Calculated properties

According to MACE-MPA-0+D3(BJ) (machine-learned potential), La2YScO6 (P2_1/c, No. 14) (+1.6% equibiaxial strain in (001), other strain components zero) has a ΔE vs. the undeformed cell of 8.099 meV atom⁻¹ and a mean in-plane stress σ∥ (positive = tensile) of 5.477 GPa.
According to r2SCAN+rVV10, RbLaCdS3 (Cmcm, No. 63) has a closest Cd–S contact distance of 2.49 Å, a closest La–S contact distance of 2.90 Å and a closest Rb–S contact distance of 3.36 Å.
At the DFT (r2SCAN) level, CaPd2Pt3 (P6/mmm, No. 191) shows a K0 of 166 GPa.
According to DFT (r2SCAN), a random solid solution of YxSc1−xVO4 (x = 0.5) (I4_1/a, No. 88) has a ⟨dNN(Y–O)⟩ of 2.35 Å and a ⟨dNN(Sc–O)⟩ of 2.25 Å.
According to r2SCAN+rVV10, the Ni2Si(100) (Pnma)/Cu2HgSiTe4(110) (I-42m) interface (remark: this method failed a lab check: work of separation) has an ideal work of separation of 1.87 J/m².
At the PBEsol+DMFT level, CrCl3 (Pm-3m) shows a largest long-lived d-shell local moment in the paramagnetic state of 4.854 μ_B and a max. instantaneous d moment of 4.870 μ_B.
According to BLYP, RbO (Immm, No. 71) has a hole effective mass mh* harmonically averaged over directions of 3.374 m_0.
At the DFT (r2SCAN) level, Zr3AlC (Cmcm, No. 63) shows a modulus of rigidity of 94 GPa and a Young's modulus of elasticity of 228 GPa.
At the DFT (r2SCAN) level, Y2MgRh4Ga3 (P-4m2, No. 115) shows an interband ε2 at 3 eV of 12 and an interband ε2 at 5 eV of 5.6.
According to DFT (r2SCAN), SnGe2O4 (P4_2/mbc, No. 135) has a mean atoms-in-molecules (AIM) charge on Sn of 2.56 e, a mean atoms-in-molecules (AIM) charge on Ge of 1.34 e and a mean atoms-in-molecules (AIM) charge on O of -1.31 e.
At the DFT (r2SCAN) level, Ti2WC3 (C2/m, No. 12) shows a principal component of the electric field gradient at the tungsten site of -5.48 ×10²¹ V/m² and an electric field gradient asymmetry η at the tungsten nucleus of 0.03.
According to MS-PBEl, HfNb2Mn3 (P4/mmm, No. 123) has a density of states N(E) averaged over approximately EF ± 0.2 eV of 0.545 states/eV per atom and a largest local spin magnetic moment μ_spin of 0.000 μ_B.